DFT (LDA) run on Zr2Pd2LiAg (space group Amm2) (remark: doubtful: it includes the strain energy of another functional's geometry) finished: energy of mixing from ZrPdAg and ZrPdLi in the I4mm structure = -19.91 meV/atom